Ir7Pt (space group Fm-3m) | r2SCAN+rVV10 | bulk elastic modulus: 378 GPa
Co2AgAl3 (space group P4/mmm) | DFT-LDA | mean atomic volume: 12.4 Å³/atom
FeSi3P5 (space group P1) | r2SCAN+rVV10 | volumetric mass density: 3.46 g cm⁻³ | energy relative to competing phases: 100 meV per atom | energy of cohesion: 4.31 eV atom⁻¹ | total density of states (TDOS) at E_F: 0.36 per eV per atom
3R-LaCuO2 | r2SCAN meta-GGA | average Bader volume per La atom: 19.6 Å^3 | average Bader volume per Cu atom: 22.4 Å^3 | average Bader volume per O atom: 15.2 Å^3
CaCoSn (space group P4/nmm) | DFT (PBEsol) | density of states within about 0.2 eV of the Fermi energy: 0.752 states/eV per atom | spin polarization P close to the Fermi level: 18.56 % | modulus of rigidity (Hill average): 29.55 GPa | Young's modulus (Voigt–Reuss–Hill average): 75.56 GPa | C11: 111.8 GPa | C12: 25.07 GPa
Zr6NbZn5 (space group Immm) | r2SCAN meta-GGA | shear modulus μ: 35.7 GPa | elastic modulus (E): 96.9 GPa | Poisson coefficient: 0.36 | volumetric mass density: 7.13 g cm⁻³ | modulus of hydrostatic compression: 112 GPa | Ranganathan–Ostoja-Starzewski anisotropy index: 1.5
HfZrCTe (space group P63mc) | rev-vdW-DF2 (remark: doubtful: it includes the strain energy of another functional's geometry) | E_form: -0.96 eV atom⁻¹
VGa (space group Cmcm) | r2SCAN meta-GGA | lowest optical phonon frequency at Γ (imaginary shown as negative): -27.24 cm-1
Ba3Mg2Sb4 (space group C2/m) | HSE06 + SOC | Seebeck coefficient α (undoped, direction of maximum σ, T = 300 K): -79 uV/K | Seebeck coefficient α (undoped, direction of maximum σ, T = 600 K): -81 uV/K | Seebeck coefficient α (undoped, direction of maximum σ, T = 900 K): -86 uV/K | Seebeck coefficient S of the undoped material at 300 K along the axis of second-highest conductivity: 65 uV/K | Seebeck coefficient S of the undoped material at 600 K along the axis of second-highest conductivity: 70 uV/K | Seebeck coefficient S of the undoped material at 900 K along the axis of second-highest conductivity: 65 uV/K
Rh4CuZn3 (space group I4/mmm) | r2SCAN meta-GGA | unscreened Drude plasma frequency ħω_p: 5.51 eV | unscreened plasma energy (minimum over polarisation directions): 5.18 eV | position of the lowest plasmon resonance: 19.10 eV | plasmonic figure of merit −ε′/ε″ at 633 nm: 0.22 | solar absorptivity of the opaque material: 33 % | light transmittance τ_v of a 10 nm layer: 30 %
Cs3NbH8 (space group Cm) | r2SCAN meta-GGA | E_form: -0.25 eV atom⁻¹
TiPt4In (space group Cmcm) | r2SCAN meta-GGA | reflectivity for light of wavelength 450 nm: 61 % | reflectivity for light of wavelength 550 nm: 61 % | reflectivity for light of wavelength 633 nm: 58 % | reflectivity for light of wavelength 650 nm: 58 %
Co2AlSi2 (space group P-3m1), Au at the Al position (Au_Al), site fraction 1/6 | N12-SX | density of states within about 0.4 eV of the Fermi energy: 0.227 states/eV per atom
SrMnSi2O6 (space group C2/c), T/K = 300 | r2SCAN+U | cubic anharmonic force as a percentage of the harmonic force at classical thermal displacements: 14 | 4ph percentage of the scattering rate of heat-carrying modes: 7 | coherence contribution to lattice thermal conductivity in percent: 10
TiRhPd2 (space group P4/mmm) | r2SCAN meta-GGA | reflectivity for light of wavelength 450 nm: 63 % | reflectivity for light of wavelength 550 nm: 68 % | reflectivity for light of wavelength 633 nm: 65 % | reflectivity for light of wavelength 650 nm: 65 %
Sc2MoMn (space group P4mm) | r2SCAN meta-GGA | imaginary part of the interband dielectric function at 3 eV: 14 | imaginary part of the interband dielectric function at 5 eV: 8.8
ZrTaNi6 (space group P-6m2) | r2SCAN meta-GGA | average Bader volume per Zr atom: 11.8 Å^3 | average Bader volume per Ta atom: 13.0 Å^3 | average Bader volume per Ni atom: 12.4 Å^3
Y2CuZnAs2O2 (space group P-4m2), T/K = 300 | r2SCAN meta-GGA | cubic anharmonic force as a percentage of the harmonic force at classical thermal displacements: 18 | 4ph percentage of the scattering rate of heat-carrying modes: 10 | coherence contribution to lattice thermal conductivity in percent: 3
CaLaCuS3 (space group Pnma) | r2SCAN meta-GGA | mean Bader effective charge Q_B of Ca: 1.54 e | mean Bader effective charge Q_B of La: 1.89 e | mean Bader effective charge Q_B of Cu: 0.41 e | mean Bader effective charge Q_B of S: -1.28 e
Na3NiCo3O8 (space group R-3m) | r2SCAN+U shifted to the HSE06 gap | zero-frequency electronic refractive index: 2.30 | ε_∞: 5.27 | n at 589 nm: 2.48 | Δn(λ → ∞): 0.360 | birefringence (λ = 589 nm): 0.450 | absorption threshold for vertical transitions at α = 1 μm⁻¹: 2.66 eV
BaCoIrP2 (space group I-4m2) | r2SCAN meta-GGA | Co NQCC (absolute value): 40.1 MHz | highest zero-field quadrupole resonance frequency of the Co nuclei: 8.60 MHz | principal component of the electric field gradient at the phosphorus site: -2.38 ×10²¹ V/m² | electric field gradient asymmetry η at the phosphorus nucleus: 0.39
CdIrCl6 (space group C2) | HSE06 hybrid DFT | maximum absolute site-projected moment within Ir spheres: 0.59 Bohr magnetons
CaNbF6 (space group C2/m) | r2SCAN meta-GGA | F_vib(50 K): 44 meV per atom | F_vib(100 K): 40 meV per atom | F_vib(200 K): 23 meV per atom | F_vib(600 K): -126 meV per atom | F_vib(1000 K): -345 meV per atom
PtIrTe3 (0001) (space group R-3m) | r2SCAN+D4 | electron work function: 5.18 eV